Simulation summary

Within r²SCAN, InAl3N4 (space group Pna21) is found to have a unit cell volume of 367.4 Å³, a number of formula units Z of 4 and a volume per atom of 11.48 Å³.
Within AM05, Sn2Cd2Se3Te (space group Pm) is found to have a conventional cell volume (8 atoms) of 255.6 Å³ and a volume per atom of 31.95 Å³.
GaBAsSb (space group P3m1, #156) was studied in r²SCAN, where its unit cell volume equals 248.7 Å³ and its number of formula units Z equals 3.
NbMo2 (space group I4/mmm) was studied in r²SCAN, where its conventional cell volume (6 atoms) equals 98.14 Å³.
HfPdMn (space group I4mm) was studied in HSE06, where its volume of the unit cell (Z = 2) equals 105.2 Å³.
Within PBEsol, HfTiNb3Tc (space group P4mm, #99) is found to have a unit cell volume of 102.7 Å³, a number of formula units Z of 1 and a volume per atom of 17.11 Å³.
NaTaO3 (space group R-3c, #167) was studied in r²SCAN, where its cell volume V (hexagonal axes) equals 354.6 Å³, its number of formula units Z equals 6 and its volume per atom equals 11.82 Å³.
Within r²SCAN, Mo2P (space group P21/m) is found to have a unit cell volume (Z = 2) of 89.34 Å³.